Crystal	Symmetry	Theory	Result
Sr$_6$NiZn$_2$	I4/m	DFT-r2SCAN	cell volume per atom 36.8 A^3/atom
cubic rhenium trioxide	Pm$\bar{3}$m	DFT-PBE	frequency of the lowest Γ-point optical mode (negative values denote imaginary frequencies) 365.3 cm^-1